When Cr2S3 (R-3c) is calculated with DFT-PBEsol, the unit cell volume (hexagonal axes, 30 atoms) is 488.8 Å³ and the volume per atom is 16.29 Å³.

When IrMo₂ (Fm3̄m) is calculated with DFT-PBEsol, the unit cell volume (Z = 4) is 212.2 Å³ and the volume per atom is 17.68 Å³.

We ran DFT-r2SCAN on MnWV4 (F-43m) and found that its unit cell volume is 333.6 Å³, its number of atoms in the cell is 24 and its volume per atom is 13.90 Å³.

When CoCN2 (P63/mmc) is calculated with DFT-r2SCAN, the unit cell volume (Z = 2) is 70.74 Å³ and the volume per atom is 8.842 Å³.

We ran PET-MAD-S 1.6 (machine-learned potential) on AlCu₁₂Ti₃ (Fmm2) and found that its unit cell volume is 799.1 Å³ and its number of formula units Z is 4.

When HfN₃Zr₂ (I4/mmm) is calculated with MACE-MPA-0 (machine-learned potential), the unit cell volume (Z = 2) is 144.7 Å³.

When GeLiMg₂ (F4̄3m) is calculated with DFT-r2SCAN, the unit cell volume (16 atoms) is 296.1 Å³ and the volume per atom is 18.51 Å³.

We ran PET-OMat-S (machine-learned potential) on Pb4FeRuTa2O12 (I4/mmm) and found that its unit cell volume is 529.0 Å³ and its number of atoms in the cell is 40.

When Si₂Sn (I4/mmm) is calculated with vdW-DF-cx, the unit cell volume (Z = 2) is 117.7 Å³.

We ran DFT-PBEsol on VRu3 (Cmcm) and found that its unit cell volume (Z = 4) is 211.8 Å³.

We ran DFT-r2SCAN on BaGa₄In₂ (Immm) and found that its unit cell volume (Z = 2) is 340.6 Å³ and its volume per atom is 24.33 Å³.

We ran r2SCAN+SOC on Au₅Rb (P6/mmm) and found that its unit cell volume is 130.7 Å³, its number of formula units Z is 1 and its volume per atom is 21.78 Å³.